DFT-HSE06 run on CsLaCdSe₃ [No. 63] (remark: doubtful: the result may have an error that comes from the set-up or the analysis) finished: avg. 1NN shell distance (Se site) = 2.803 Å